{"compound": "hexagonal In3AuPt2La3", "space_group": "P-62m", "method": "DFT (r2SCAN)", "states at the Fermi level per eV per atom of its element (La 5d)": 0.59, "states at the Fermi level per eV per atom of its element (La 4f)": 0.085, "states at the Fermi level per eV per atom of its element (Pt 5d)": 0.15, "states at the Fermi level per eV per atom of its element (Au 5d)": 0.075, "states at the Fermi level per eV per atom of its element (In 5s)": 0.029, "states at the Fermi level per eV per atom of its element (In 5p)": 0.58}
{"compound": "cubic Ga12NiLa4", "space_group": "Im-3m", "method": "DFT (r2SCAN)", "states at the Fermi level per eV per atom of its element (La 5d)": 0.23, "states at the Fermi level per eV per atom of its element (La 4f)": 0.063, "states at the Fermi level per eV per atom of its element (Ni 3d)": 0.20, "states at the Fermi level per eV per atom of its element (Ga 4s)": 0.041, "states at the Fermi level per eV per atom of its element (Ga 4p)": 0.14}
{"compound": "LaSc2In3", "space_group": "P4/mmm", "method": "DFT (r2SCAN)", "states at the Fermi level per eV per atom of its element (La 5d)": 0.83, "states at the Fermi level per eV per atom of its element (La 4f)": 0.14, "states at the Fermi level per eV per atom of its element (Sc 3d)": 0.81, "states at the Fermi level per eV per atom of its element (In 5s)": 0.044, "states at the Fermi level per eV per atom of its element (In 5p)": 0.23}
{"compound": "monoclinic Pt3CrV", "space_group": "C2/c", "method": "DFT (r2SCAN)", "states at the Fermi level per eV per atom of its element (V 3d)": 1.07, "states at the Fermi level per eV per atom of its element (Cr 3d)": 0.88, "states at the Fermi level per eV per atom of its element (Pt 5d)": 0.41}
{"compound": "orthorhombic In3ZnY2", "space_group": "Pmm2", "method": "DFT (r2SCAN)", "states at the Fermi level per eV per atom of its element (Y 4d)": 0.87, "states at the Fermi level per eV per atom of its element (Zn 3d)": 0.011, "states at the Fermi level per eV per atom of its element (In 5s)": 0.014, "states at the Fermi level per eV per atom of its element (In 5p)": 0.21}
{"compound": "tetragonal AlRu5Hf4", "space_group": "P4/mmm", "method": "DFT (r2SCAN)", "states at the Fermi level per eV per atom of its element (Hf 5d)": 0.12, "states at the Fermi level per eV per atom of its element (Ru 4d)": 0.15, "states at the Fermi level per eV per atom of its element (Al 3p)": 0.16}
{"compound": "monoclinic NiGeTe4", "space_group": "P2/m", "method": "r²SCAN+rVV10", "states at the Fermi level per eV per atom of its element (Ni 3d)": 0.56, "states at the Fermi level per eV per atom of its element (Ge 4s)": 0.11, "states at the Fermi level per eV per atom of its element (Ge 4p)": 0.094, "states at the Fermi level per eV per atom of its element (Te 5s)": 0.017, "states at the Fermi level per eV per atom of its element (Te 5p)": 0.64}
{"compound": "tetragonal BiSn3Ir4Sr2", "space_group": "P-4m2", "method": "DFT (r2SCAN)", "states at the Fermi level per eV per atom of its element (Sr 4d)": 0.41, "states at the Fermi level per eV per atom of its element (Ir 5d)": 0.49, "states at the Fermi level per eV per atom of its element (Sn 5s)": 0.050, "states at the Fermi level per eV per atom of its element (Sn 5p)": 0.33, "states at the Fermi level per eV per atom of its element (Bi 6s)": 0.049, "states at the Fermi level per eV per atom of its element (Bi 6p)": 0.49}